1. α-LaS2, electrons in the conduction band: HSE06 + SOC absolute Seebeck coefficient S(T = 300 K) at doping level N = 1e+18 cm⁻³ -377 uV/K, absolute Seebeck coefficient S(T = 300 K) at doping level N = 1e+19 cm⁻³ -189 uV/K, absolute Seebeck coefficient S(T = 300 K) at doping level N = 1e+20 cm⁻³ -55 uV/K
2. defect chalcopyrite CdGa2Se4, p-type carriers: r²SCAN + SOC absolute Seebeck coefficient S(T = 300 K) at doping level N = 1e+18 cm⁻³ 508 uV/K, absolute Seebeck coefficient S(T = 300 K) at doping level N = 1e+19 cm⁻³ 321 uV/K, absolute Seebeck coefficient S(T = 300 K) at doping level N = 1e+20 cm⁻³ 175 uV/K, absolute Seebeck coefficient S(T = 300 K) at doping level N = 1e+21 cm⁻³ 70 uV/K
3. HoAgPb [P63mc], electrons in the conduction band: r²SCAN + SOC (remark: The undoped crystal's own electrons and holes change the coefficient by 10 μV/K or more up to 10²¹ per cm³ at 300 K, up to 10²¹ at 600 K and up to 10²¹ at 900 K, and the second set's often at heavier doping and lower temperature too. Those values hang on the overlap, and on giving electrons and holes the same relaxation time. r2SCAN can close a real gap) absolute Seebeck coefficient S(T = 300 K) at doping level N = 1e+18 cm⁻³ -15 uV/K, absolute Seebeck coefficient S(T = 300 K) at doping level N = 1e+19 cm⁻³ -15 uV/K, absolute Seebeck coefficient S(T = 300 K) at doping level N = 1e+20 cm⁻³ -15 uV/K, absolute Seebeck coefficient S(T = 300 K) at doping level N = 1e+21 cm⁻³ -15 uV/K
4. Pb2O(OH)I [C2/m], p-type carriers: HSE06 + SOC absolute Seebeck coefficient S(T = 300 K) at doping level N = 1e+18 cm⁻³ 635 uV/K, absolute Seebeck coefficient S(T = 300 K) at doping level N = 1e+19 cm⁻³ 436 uV/K, absolute Seebeck coefficient S(T = 300 K) at doping level N = 1e+20 cm⁻³ 240 uV/K, absolute Seebeck coefficient S(T = 300 K) at doping level N = 1e+21 cm⁻³ 71 uV/K
5. Pr2O2Se [P-3m1], holes: r²SCAN + SOC absolute Seebeck coefficient S(T = 300 K) at doping level N = 1e+18 cm⁻³ 491 uV/K, absolute Seebeck coefficient S(T = 300 K) at doping level N = 1e+19 cm⁻³ 296 uV/K, absolute Seebeck coefficient S(T = 300 K) at doping level N = 1e+20 cm⁻³ 130 uV/K, absolute Seebeck coefficient S(T = 300 K) at doping level N = 1e+21 cm⁻³ 39 uV/K
6. Sr2InAlS5 [Cmc21], holes: r²SCAN + SOC absolute Seebeck coefficient S(T = 300 K) at doping level N = 1e+18 cm⁻³ 616 uV/K, absolute Seebeck coefficient S(T = 300 K) at doping level N = 1e+19 cm⁻³ 419 uV/K, absolute Seebeck coefficient S(T = 300 K) at doping level N = 1e+20 cm⁻³ 236 uV/K, absolute Seebeck coefficient S(T = 300 K) at doping level N = 1e+21 cm⁻³ 110 uV/K
7. MgGeP2 [P-4m2], p-type carriers: r²SCAN + SOC (remark: The undoped crystal's own electrons and holes change the coefficient by 10 μV/K or more up to 10¹⁸ per cm³ at 600 K and up to 10¹⁹ at 900 K, and the second set's often at heavier doping and lower temperature too. Those values, of which some even have their sign reversed, hang on the gap, and on giving electrons and holes the same relaxation time. r2SCAN usually makes a gap too narrow. HSE06 gives these bands a gap of 1.01 eV) absolute Seebeck coefficient S(T = 300 K) at doping level N = 1e+18 cm⁻³ 656 uV/K, absolute Seebeck coefficient S(T = 300 K) at doping level N = 1e+19 cm⁻³ 459 uV/K, absolute Seebeck coefficient S(T = 300 K) at doping level N = 1e+20 cm⁻³ 267 uV/K, absolute Seebeck coefficient S(T = 300 K) at doping level N = 1e+21 cm⁻³ 109 uV/K
8. AgInS2 [R-3m], electrons in the conduction band: r²SCAN + SOC (remark: The undoped crystal's own electrons and holes change the coefficient by 10 μV/K or more up to 10¹⁹ per cm³ at 600 K and up to 10²⁰ at 900 K, and the second set's often at heavier doping and lower temperature too. Those values hang on the gap, and on giving electrons and holes the same relaxation time. r2SCAN usually makes a gap too narrow. HSE06 gives these bands a gap of 0.90 eV) absolute Seebeck coefficient S(T = 300 K) at doping level N = 1e+18 cm⁻³ -481 uV/K, absolute Seebeck coefficient S(T = 300 K) at doping level N = 1e+19 cm⁻³ -286 uV/K, absolute Seebeck coefficient S(T = 300 K) at doping level N = 1e+20 cm⁻³ -106 uV/K, absolute Seebeck coefficient S(T = 300 K) at doping level N = 1e+21 cm⁻³ -21 uV/K
9. LiSr3SbO6 [R-3c], p-type carriers: r²SCAN + SOC absolute Seebeck coefficient S(T = 300 K) at doping level N = 1e+18 cm⁻³ 699 uV/K, absolute Seebeck coefficient S(T = 300 K) at doping level N = 1e+19 cm⁻³ 501 uV/K, absolute Seebeck coefficient S(T = 300 K) at doping level N = 1e+20 cm⁻³ 305 uV/K, absolute Seebeck coefficient S(T = 300 K) at doping level N = 1e+21 cm⁻³ 126 uV/K
10. Ca2ScGaS5 [Cmc21], holes: r²SCAN + SOC absolute Seebeck coefficient S(T = 300 K) at doping level N = 1e+18 cm⁻³ 525 uV/K, absolute Seebeck coefficient S(T = 300 K) at doping level N = 1e+19 cm⁻³ 333 uV/K, absolute Seebeck coefficient S(T = 300 K) at doping level N = 1e+20 cm⁻³ 176 uV/K, absolute Seebeck coefficient S(T = 300 K) at doping level N = 1e+21 cm⁻³ 64 uV/K
11. Ba3Lu4O9 [R32], electrons in the conduction band: HSE06 + SOC absolute Seebeck coefficient S(T = 300 K) at doping level N = 1e+18 cm⁻³ -435 uV/K, absolute Seebeck coefficient S(T = 300 K) at doping level N = 1e+19 cm⁻³ -246 uV/K, absolute Seebeck coefficient S(T = 300 K) at doping level N = 1e+20 cm⁻³ -121 uV/K, absolute Seebeck coefficient S(T = 300 K) at doping level N = 1e+21 cm⁻³ -88 uV/K
12. Ag2GaBO4 [I-4], electrons in the conduction band: HSE06 + SOC absolute Seebeck coefficient S(T = 300 K) at doping level N = 1e+18 cm⁻³ -356 uV/K, absolute Seebeck coefficient S(T = 300 K) at doping level N = 1e+19 cm⁻³ -171 uV/K, absolute Seebeck coefficient S(T = 300 K) at doping level N = 1e+20 cm⁻³ -49 uV/K